At the mBEEF level, CdMgS₄Zn₂ [P4̄2m, tetragonal] shows a volume of the unit cell (8 atoms) of 176.6 Å³ and a volume per atom of 22.07 Å³. At the r2SCAN+rVV10 level, 1T-chromium diselenide shows a unit cell volume of 60.78 Å³ and a number of formula units Z of 1. At the r2SCAN+rVV10 level, Cl₂CsRb [P4/mmm, tetragonal] shows a unit cell volume (8 atoms) of 253.9 Å³ and a volume per atom of 31.74 Å³. At the PBE+D3(BJ) level, S₅Se₃Sn₄ [P3m1, trigonal] shows a volume of the conventional unit cell of 284.1 Å³ and a number of formula units Z of 1. At the r2SCAN+rVV10 level, Cd2GeSiAs4 [I-4] shows a cell volume V (16 atoms) of 388.6 Å³. At the PBEsol+D3(BJ) level, beta-tin [I4₁/amd, tetragonal] shows a cell volume V of 102.3 Å³ and a number of atoms in the cell of 4. At the GGA-PBE level, AsCdHgI [R3m, rhombohedral] shows a volume of the unit cell (hexagonal axes) of 424.6 Å³, a number of formula units Z of 3 and a volume per atom of 35.38 Å³. At the GGA-PBEsol level, Co₃Ge₄Pt [Pm, monoclinic] shows a cell volume (Z = 1) of 109.0 Å³.